First-principles data

| Formula | Space group | Theory | Remark | Result |
|---|---|---|---|---|
| hcp Nb | - | r2SCAN | - | unit cell volume 37.00 Å³; number of atoms in the cell 2; volume per atom 18.50 Å³ |
| ordered Cs₀.₅Rb₀.₅PaSe₃ | Fm3̄m | r2SCAN | - | volume of the conventional unit cell (40 atoms) 1337 Å³ |
| La₂Al₂Se₃S | Cm | PET-OMat-S+D3(BJ) (machine-learned potential) | - | unit-cell volume 375.2 Å³; number of formula units Z 2 |
| AgCuS6 | C2/m | r²SCAN+rVV10 | - | cell volume V 334.7 Å³; number of formula units Z 2 |
| Fe₂B₂O₅ | P1̄ | PBE | - | cell volume V 178.4 Å³; number of atoms in the cell 18 |
| magnesium iron hydride Mg₂FeH₆ | Fm3̄m | HSE06 | - | volume of the conventional unit cell 253.8 Å³; number of formula units Z 4; volume per atom 7.051 Å³ |
| Sc₆Zn₂CO | Fm3̄m | r2SCAN | - | cell volume V 690.4 Å³; number of atoms in the cell 40 |
| hafnium titanium aluminum carbide Hf₃TiAl₂C₂ | P3m1 | r2SCAN | - | conventional cell volume 127.3 Å³; number of formula units Z 1 |
| vanadium silicide VSi | Pnma | r²SCAN-L | - | unit cell volume (Z = 4) 104.3 Å³ |
| MgCdGe₂As₄ | I4̄ | LDA | - | unit cell volume 386.0 Å³; number of formula units Z 2 |
| potassium copper vanadium sulfide KCu₃VS₄ | P4̄3m | MACE-MPA-0 (machine-learned potential) | - | conventional cell volume 191.8 Å³; number of formula units Z 1 |
| magnesium iron vanadium oxide Mg₁₄FeVO₁₆ | P4/mmm | r²SCAN+U | - | cell volume V 301.4 Å³; number of atoms in the cell 32 |
| ZnO | Pnma | HSE06 | - | cell volume (Z = 8) 196.3 Å³ |
| Ca2Hf3Ta2O13 | P-1 | r2SCAN | - | unit cell volume (Z = 1) 254.0 Å³ |
| kagome-staircase Ni₃V₂O₈ | - | PBE+U | - | unit cell volume 584.5 Å³; number of atoms in the cell 52 |
| rhombohedral Sb | - | PBE | - | cell volume V (hexagonal axes) 190.3 Å³; number of atoms in the cell 6 |
| Hf₃Si₂N₆ | R3̄m | r2SCAN | - | volume of the unit cell (hexagonal axes, 33 atoms) 352.1 Å³ |
| ordered HgS₀.₂₅Se₀.₅Te₀.₂₅ | C2/m | PET-OMAD-S (machine-learned potential) | - | cell volume V (16 atoms) 372.7 Å³; volume per atom 23.30 Å³ |
| strontium europium niobium oxide SrEuNb₄O₁₂ | Amm2 | r2SCAN | - | unit-cell volume (Z = 2) 491.4 Å³ |
| Ba₅Nd₆O₅(BO₃)₆ | R3m | r2SCAN | - | conventional cell volume (hexagonal axes) 1760 Å³; number of formula units Z 3; volume per atom 14.67 Å³ |
| SbAlNP | P3m1 | LDA | - | volume of the conventional unit cell (Z = 2) 146.2 Å³ |
| iron rhodium germanide Fe₂Rh₅Ge | Pbam | r2SCAN | - | conventional cell volume 217.8 Å³; number of formula units Z 2 |
| GeSbSe | C2/m | r²SCAN+rVV10 | - | cell volume V 340.4 Å³; number of atoms in the cell 12 |
| barium tungsten oxide Ba₆W₃O₁₄ | P3 | PBEsol | doubtful: it relaxed to a cell whose proportions differ from the given one's by over 8% | cell volume V (23 atoms) 416.6 Å³ |